Computed values

Formula	Space group	Theory	Result
Pd-Au compound Pd4Au5	C2/m	MS-PBEl	cell volume V (18 atoms) 287.3 Å³
Zr3PdO	Cmcm	DFT-r2SCAN	volume of the unit cell 340.6 Å³; number of atoms in the cell 20
CsCaYCl6 (cesium calcium yttrium chloride)	P312	DFT-PBE	volume of the conventional unit cell (Z = 1) 338.4 Å³; volume per atom 37.60 Å³
Na2CaCu3O6 (sodium calcium copper oxide)	P-1	DFT-r2SCAN	unit cell volume 140.5 Å³; number of atoms in the cell 12; volume per atom 11.71 Å³
Ca3MgNi6B2 (calcium magnesium nickel boride)	R-3m	DFT-r2SCAN	unit cell volume (hexagonal axes) 511.9 Å³; number of formula units Z 3; volume per atom 14.22 Å³
SiS	Imma	DFT (LDA)	unit cell volume 182.3 Å³; number of formula units Z 4
Ga5P4Sb	Imm2	DFT-PBE	cell volume 449.1 Å³; number of formula units Z 2
Ag2CdSnSe2Te2	Ama2	DFT-r2SCAN	unit cell volume (32 atoms) 1000 Å³
Fe-Co-Pt compound FeCoPt2	I-4m2	MACE-MPA-0 (machine-learned potential)	volume of the conventional unit cell 110.6 Å³; number of formula units Z 2; volume per atom 13.83 Å³
BiHg2I2 (bismuth mercury iodide)	P-1	r2SCAN+rVV10	conventional cell volume (Z = 2) 360.4 Å³; volume per atom 36.04 Å³
LaAl4Si3 (lanthanum aluminum silicide)	P-1	DFT-r2SCAN	unit-cell volume 330.7 Å³; number of atoms in the cell 16
Sn3GeO8	Immm	rigid-ion Morse (force field)	unit cell volume 271.4 Å³; number of formula units Z 2; volume per atom 11.31 Å³
CoBO3	R-3c	DFT-r2SCAN	cell volume V (hexagonal axes, Z = 6) 234.0 Å³
Ba2GaF8 (barium gallium fluoride)	P-1	DFT-r2SCAN	volume of the conventional unit cell 161.3 Å³; number of formula units Z 1; volume per atom 14.66 Å³
Co-Pd-Ni compound CoPdNi2	P-6m2	DFT-PBEsol	unit-cell volume 46.61 Å³; number of formula units Z 1
Sr2CuO2F2	I4/mmm	DFT (LDA)	unit cell volume (14 atoms) 188.9 Å³
ordered In0.25Ga0.75P0.5Sb0.5	R3m	DFT (LDA)	volume of the unit cell (hexagonal axes, 24 atoms) 599.0 Å³; volume per atom 24.96 Å³
ZrSn	Cmcm	PET-OMat-S (machine-learned potential)	unit cell volume 186.9 Å³; number of atoms in the cell 8; volume per atom 23.36 Å³
ditantalum boride	I4/mcm	DFT-r2SCAN	conventional cell volume (Z = 4) 163.0 Å³
KLi6AsO6	R-3m	r2SCAN+rVV10	cell volume (hexagonal axes) 384.4 Å³; number of atoms in the cell 42; volume per atom 9.151 Å³
HfSSe	P-3m1	rev-vdW-DF2	volume of the unit cell 140.2 Å³; number of formula units Z 2; volume per atom 23.36 Å³
Mn-Ag-Al compound Mn2AgAl3	P4/mmm	DFT-PBEsol	unit cell volume (6 atoms) 82.42 Å³; volume per atom 13.74 Å³
lead telluride	P63/mmc	DFT (LDA)	cell volume 159.0 Å³; number of formula units Z 2
Tl3Mn2CrF9 (thallium manganese chromium fluoride)	C2/m	r2SCAN+U	volume of the conventional unit cell (Z = 2) 458.4 Å³
LiAsBr4	R-3m	rVV10	unit cell volume (hexagonal axes, Z = 3) 455.7 Å³
ScPt2In2	Pmmn	r2SCAN+rVV10	unit cell volume (Z = 2) 199.0 Å³; volume per atom 19.90 Å³
wilkmanite (Ni3Se4)	C2/m	DFT-r2SCAN	volume of the conventional unit cell (Z = 2) 232.7 Å³; volume per atom 16.62 Å³
calcium hafnate	R-3	DFT-HSE06	unit-cell volume (hexagonal axes, Z = 6) 406.2 Å³
MnPd3O4 (manganese palladium oxide)	Cmmm	DFT-HSE06	unit cell volume 201.6 Å³; number of atoms in the cell 16
Li16Zn8Al16Se37S2	P1	r2SCAN+rVV10	unit cell volume 1791 Å³; number of formula units Z 1
In6AlP2As5	Cm	DFT-PBE	cell volume V (28 atoms) 788.1 Å³; volume per atom 28.15 Å³
ordered HgSe0.5S0.5	I-42d	DFT-r2SCAN	unit cell volume (16 atoms) 445.4 Å³